Calculated properties

compound	symmetry	method	remark	result
HfAg4Zn	F-43m	DFT (PBEsol)	-	conventional cell volume (Z = 4) 422.2 Å³
Mn₄GeTe₅	#166	DFT (PBEsol)	not the ground state	unit-cell volume (hexagonal axes, Z = 3) 686.7 Å³
rocksalt zinc telluride	#225	CHGNet 0.3.0 (machine-learned potential)	-	cell volume V 193.6 Å³; number of formula units Z 4
LuIrH₆	#166	DFT (PBE)	-	conventional cell volume (hexagonal axes, Z = 3) 199.2 Å³